Calculated properties

optB88-vdW predicts that α-magnesium dichloride has a conventional cell volume (hexagonal axes, Z = 3) of 203.4 Å³.
HSEsol predicts that Al₅AsSb₄ [R3m, rhombohedral] has a conventional cell volume (hexagonal axes, 30 atoms) of 824.3 Å³.
PET-OMat-S (machine-learned potential) gives La2Al2Se3S [Pm] a conventional cell volume of 190.8 Å³ and a number of formula units Z of 1.
hybrid DFT (HSE06) gives Sr₂AsI [R3̄m, rhombohedral] a conventional cell volume (hexagonal axes) of 435.7 Å³ and a number of atoms in the cell of 12.
PET-OMAD-S (machine-learned potential) gives the cesium thallium gallium chloride Cs₂TlGaCl₆ [P4/mmm, tetragonal] a conventional cell volume of 299.2 Å³ and a number of formula units Z of 1.
rigid-ion Morse (force field) predicts that the barium aluminum zirconium oxide BaAl₂ZrO₆ [R32, rhombohedral] has a conventional cell volume (hexagonal axes) of 327.7 Å³ and a number of atoms in the cell of 30.
SevenNet-l3i5 (machine-learned potential) gives RbAsCl3F [P1] (remark: doubtful: it relaxed to a cell whose proportions differ from the given one's by over 8%) a conventional cell volume (6 atoms) of 188.9 Å³ and a volume per atom of 31.48 Å³.
PET-OMAD-S (machine-learned potential) gives the strontium tin selenide SrSnSe₂ [R3̄m, rhombohedral] a conventional cell volume (hexagonal axes) of 341.6 Å³ and a number of formula units Z of 3.
r2SCAN+U predicts that BeCrO₄ (beryllium chromate) [I4̄, tetragonal] has a conventional cell volume (Z = 2) of 178.0 Å³.
DFT (r2SCAN) gives Tl₄OBr₂ [I4/mmm, tetragonal] a conventional cell volume of 481.3 Å³, a number of formula units Z of 2 and a volume per atom of 34.38 Å³.
DFT-PBEsol gives stannite-type Cu₂CdGeTe₄ a conventional cell volume (Z = 2) of 445.9 Å³ and a volume per atom of 27.87 Å³.
DFT (r2SCAN) gives TaMo intermetallic [Cmmm, orthorhombic] a conventional cell volume (Z = 2) of 66.75 Å³.
DFT (r2SCAN) gives the palladium indium silicide Pd₈InSi₂ [C2/m, monoclinic] a conventional cell volume (Z = 2) of 339.2 Å³.
r2SCAN+rVV10 gives pyrite-type palladium diselenide a conventional cell volume of 239.7 Å³, a number of formula units Z of 4 and a volume per atom of 19.97 Å³.
MACE-MPA-0 (machine-learned potential) predicts that Mn2CoRu3Sn2 [Fmmm] has a conventional cell volume of 478.2 Å³ and a number of formula units Z of 4.
PBE0 gives KLaO2 [P63/mmc] a conventional cell volume (8 atoms) of 149.4 Å³ and a volume per atom of 18.68 Å³.
PET-OMat-S+D3(BJ) (machine-learned potential) gives the barium strontium calcium sulfide Ba₂SrCaS₄ [P1̄, triclinic] a conventional cell volume of 459.5 Å³ and a number of formula units Z of 2.
DFT (r2SCAN) predicts that LuBi(BO₃)₂ [Pmn2₁, orthorhombic] has a conventional cell volume (20 atoms) of 220.2 Å³.
DFT-PBEsol predicts that Hf₅GaSn₃ intermetallic [P6₃/mcm, hexagonal] has a conventional cell volume (Z = 2) of 363.3 Å³ and a volume per atom of 20.18 Å³.
rVV10 predicts that C6H4BClF3AsO2 [C2/c] has a conventional cell volume (144 atoms) of 1920 Å³.
hybrid DFT (HSE06) predicts that Ga2AlB3N2As4 [Cm] has a conventional cell volume (24 atoms) of 347.4 Å³.
r2SCAN+rVV10 predicts that the calcium lead telluride CaPbTe₂ [P4/mmm, tetragonal] has a conventional cell volume of 133.3 Å³ and a number of atoms in the cell of 4.
DFT (LDA) gives K₂SiH₆ (potassium hexahydridosilicate) [Fm3̄m, cubic] a conventional cell volume of 419.8 Å³ and a number of atoms in the cell of 36.
DFT-PBEsol predicts that 4H-zinc(II) sulfide has a conventional cell volume of 153.9 Å³ and a number of formula units Z of 4.